DFT results

PBEsol gives orthorhombic NiGe [Pnma] a volume of the unit cell (Z = 4) of 104.8 Å³.
MACE-MPA-0 (machine-learned potential) gives monoclinic Be₂ZnCdTe₄ [Pm] a unit cell volume (8 atoms) of 221.3 Å³.
PBE+D3(BJ) predicts that monoclinic SnPt₂Se₆ [C2/m] has a unit cell volume (Z = 2) of 386.2 Å³ and a volume per atom of 21.45 Å³.
r2SCAN predicts that ilmenite CdSnO₃ has a conventional cell volume (hexagonal axes, 30 atoms) of 391.9 Å³ and a volume per atom of 13.06 Å³.
MACE-MPA-0 (machine-learned potential) predicts that tetragonal HfCr₂N [P4/nmm] has a cell volume V of 96.52 Å³ and a number of atoms in the cell of 8.
LDA predicts that HfZrVN2 [R3m] has a unit cell volume (hexagonal axes) of 182.0 Å³ and a number of formula units Z of 3.
PBE predicts that Ta [Im-3m] has a cell volume of 36.66 Å³ and a number of atoms in the cell of 2.
PBEsol+D3 gives orthorhombic Rb₂KNaAu₄Se₂S₂ [Imm2] a volume of the unit cell of 638.2 Å³ and a number of formula units Z of 2.
RPBE predicts that beta-Ga₂Se₃ has a volume of the unit cell (Z = 4) of 558.2 Å³.
PBEsol predicts that Ba3ZrTi2O9 [P4/mmm] has a unit cell volume (15 atoms) of 198.8 Å³.
r2SCAN gives rhombohedral KLaO₂ [R3̄m] a cell volume V (hexagonal axes) of 222.8 Å³ and a number of formula units Z of 3.
r2SCAN+D3(BJ) predicts that matlockite-type CaHBr has a unit cell volume of 115.6 Å³ and a number of atoms in the cell of 6.
r2SCAN+D3(BJ) gives C4H6S2 [P21/c] a unit-cell volume (Z = 4) of 547.7 Å³.
SevenNet-0 (machine-learned potential) predicts that rhombohedral TiMoC [R3m] has a unit cell volume (hexagonal axes, 9 atoms) of 114.6 Å³.
SCAN+rVV10 predicts that Nb8Ir [I4/mmm] has a volume of the conventional unit cell of 309.3 Å³, a number of formula units Z of 2 and a volume per atom of 17.18 Å³.
HSE06 gives tetragonal TaFeIr₂ [I4̄m2] (remark: not the ground state) a unit cell volume of 117.2 Å³, a number of atoms in the cell of 8 and a volume per atom of 14.65 Å³.
r2SCAN+U+rVV10 gives rhombohedral Cs₃Mo₂Br₃Cl₆ [R3m] a unit cell volume (hexagonal axes) of 1285 Å³, a number of atoms in the cell of 42 and a volume per atom of 30.59 Å³.
r2SCAN gives Y2Ru3Ga [R-3m] a cell volume (hexagonal axes, 18 atoms) of 322.6 Å³.
PBEsol gives orthorhombic InGa₂N₂As [Imm2] a cell volume of 190.9 Å³ and a number of formula units Z of 2.
SevenNet-l3i5 (machine-learned potential) gives orthorhombic Be₂Cd₂Se₃Te [Pmm2] a volume of the unit cell of 196.8 Å³ and a number of formula units Z of 1.
r2SCAN+rVV10 gives rhombohedral CsSnH₃ [R3m] a unit-cell volume (hexagonal axes, Z = 3) of 323.6 Å³.
r2SCAN predicts that monoclinic MnRuBi₄ [P2/m] (remark: not the ground state; doubtful) has a unit-cell volume (Z = 1) of 155.7 Å³.
r2SCAN predicts that orthorhombic Ta₄Mo₃Ir [Pmmm] has a cell volume (Z = 1) of 131.8 Å³ and a volume per atom of 16.48 Å³.
r2SCAN predicts that In2GaSn [Fm-3m] has a unit cell volume (16 atoms) of 400.0 Å³.